First-principles data

ZnTe6O13 (space group R-3), at 300 kelvin
functional: r2SCAN meta-GGA
lattice thermal conductivity: 1.3 W/(m K)
isotopically pure lattice thermal conductivity: 1.3 W/(m K)
lattice thermal conductivity in 100 nm grains: 1.1 W/(m K)
lattice thermal diffusivity: 0.56 mm²/s
isochoric heat capacity: 2.29 MJ/(m³ K)
heat capacity weighted anharmonic linewidth percent of frequency: 4.2

CoGa2TiO6 (space group R3), at 300 kelvin
functional: r²SCAN+U
lattice thermal conductivity: 7.2 W/(m K)
isotopically pure lattice thermal conductivity: 7.2 W/(m K)
lattice thermal conductivity in 100 nm grains: 4.7 W/(m K)
lattice thermal diffusivity: 2.3 mm²/s
isochoric heat capacity: 3.13 MJ/(m³ K)
heat capacity weighted anharmonic linewidth percent of frequency: 2.7

GaCrSbO6 (space group P42nm), at 600 K
functional: r²SCAN+U
lattice thermal conductivity: 7.4 W/(m K)
isotopically pure lattice thermal conductivity: 7.4 W/(m K)
lattice thermal conductivity in 100 nm grains: 5.6 W/(m K)
lattice thermal diffusivity: 2.0 mm²/s
isochoric heat capacity: 3.66 MJ/(m³ K)
heat capacity weighted anharmonic linewidth percent of frequency: 3.0

Pd3P2S8 (space group P-3m1), at 300 K
functional: r²SCAN+rVV10
lattice thermal conductivity: 2.8 W/(m K)
isotopically pure lattice thermal conductivity: 2.8 W/(m K)
lattice thermal conductivity in 100 nm grains: 1.9 W/(m K)
lattice thermal diffusivity: 1.8 mm²/s
isochoric heat capacity: 1.55 MJ/(m³ K)
heat capacity weighted anharmonic linewidth percent of frequency: 0.82

Ba2Cu2ZrSe5 (space group C2/m), at 300 kelvin
functional: r²SCAN+rVV10
lattice thermal conductivity: 1.6 W/(m K)
isotopically pure lattice thermal conductivity: 1.6 W/(m K)
lattice thermal conductivity in 100 nm grains: 1.3 W/(m K)
lattice thermal diffusivity: 0.99 mm²/s
isochoric heat capacity: 1.62 MJ/(m³ K)
heat capacity weighted anharmonic linewidth percent of frequency: 3.9

MgZnTe2 (space group R3m), at 300 kelvin
functional: r²SCAN+rVV10
lattice thermal conductivity (a): 9.9 W/(m K)
lattice thermal conductivity (b): 9.9 W/(m K)
lattice thermal conductivity (c): 9.0 W/(m K)

KCrSe2 (space group R-3m), at 600 kelvin
functional: r2SCAN meta-GGA
lattice thermal conductivity: 3.1 W/(m K)
isotopically pure lattice thermal conductivity: 3.1 W/(m K)
lattice thermal conductivity in 100 nm grains: 2.7 W/(m K)
lattice thermal diffusivity: 1.8 mm²/s
isochoric heat capacity: 1.74 MJ/(m³ K)
heat capacity weighted anharmonic linewidth percent of frequency: 2.4

CaPtO3 (space group Pnma), at 300 kelvin
functional: r2SCAN meta-GGA
lattice thermal conductivity (a): 5.8 W/(m K)
lattice thermal conductivity (b): 4.7 W/(m K)
lattice thermal conductivity (c): 4.4 W/(m K)

BaZnTiSe4 (space group P4/nbm), at 600 K
functional: r²SCAN+rVV10
lattice thermal conductivity (a): 0.77 W/(m K)
lattice thermal conductivity (b): 0.77 W/(m K)
lattice thermal conductivity (c): 1.3 W/(m K)

CaB2S4 (space group Cccm), at 600 kelvin
functional: r2SCAN meta-GGA
lattice thermal conductivity: 4.5 W/(m K)
isotopically pure lattice thermal conductivity: 4.6 W/(m K)
lattice thermal conductivity in 100 nm grains: 3.7 W/(m K)
lattice thermal diffusivity: 2.1 mm²/s
isochoric heat capacity: 2.13 MJ/(m³ K)
heat capacity weighted anharmonic linewidth percent of frequency: 2.5

GaAlN2 (space group P3m1), at 600 kelvin
functional: r2SCAN meta-GGA
lattice thermal conductivity (a): 85 W/(m K)
lattice thermal conductivity (b): 85 W/(m K)
lattice thermal conductivity (c): 52 W/(m K)

YWB4 (space group Pbam), at 600 kelvin
functional: r2SCAN meta-GGA
lattice thermal conductivity: 16 W/(m K)
isotopically pure lattice thermal conductivity: 17 W/(m K)
lattice thermal conductivity in 100 nm grains: 8.4 W/(m K)
lattice thermal diffusivity: 4.6 mm²/s
isochoric heat capacity: 3.45 MJ/(m³ K)
heat capacity weighted anharmonic linewidth percent of frequency: 0.96